Calculated properties

| crystal | functional | average linear thermal expansion coefficient at room temperature [×10⁻⁶ K⁻¹] | Grüneisen parameter at room temperature | isobaric heat capacity at room temperature [J/(mol K)] | S_298.15 [J/(mol K)] | observed |
|---|---|---|---|---|---|---|
| fluorite-type NiSi2 | PET-OMAD-S (machine-learned potential) | 11.48 | 1.971 | 65.55 | 64.17 | linear thermal expansion coefficient 12.06 10⁻⁶/K, standard entropy 65.3 J/(mol K) (298 K) |